DFT results

Ag2HgGeS4 [Pc, #7], carriers: electrons / HSE06 hybrid DFT / HSE06 conduction-band effective mass in the light-mass direction: 0.16 m_e / me* (HSE06, heaviest direction): 0.18 m_e / assured conduction-band density of states effective mass at the HSE06 level: 0.17 m_e / HSE06 Fermi surface complexity factor for electrons: 0.9 / assured electron Fermi-surface complexity factor Nv*K* at the HSE06 level: 0.9 / HSE06 minimum direct CB1–CB2 splitting near the CBM: 1.34 eV